Simulation summary

| Crystal | Space group | Functional | Upper bound over lower bound of the lowest forbidden phonon frequency range (DFT-r2SCAN, 1 if there is none) | Zero-point energy E_ZP from r2SCAN phonons [meV atom⁻¹] | r2SCAN phonon entropy S_ph(298 K) [J/(mol K)] |
|---|---|---|---|---|---|
| LiBe4N3 | P21 | r2SCAN, harmonic | 1 | 110.8 | 66.4 |
| CuBe3AlO5 | R3m | r2SCAN, harmonic | 1 | 100.6 | 103 |
| Co7PdSi16 | Fm-3m | r2SCAN, harmonic | 1 | 53.7 | 494 |
| Fe2CoB2 | P4/mbm | r2SCAN, harmonic | 1.48 | 66.7 | 86.5 |